Na2BeSiO4 (P2_1/c, no. 14), native O interstitial, under the most favorable growth conditions for the defect by r2SCAN with HSE06 band edges → formation energy with Fermi level at valence band top (charge +1) 1.55 eV, formation energy with Fermi level at valence band top (charge 0) 2.62 eV, formation energy with Fermi level at valence band top (charge -1) 6.31 eV, formation energy with Fermi level at valence band top (charge -2) 10.76 eV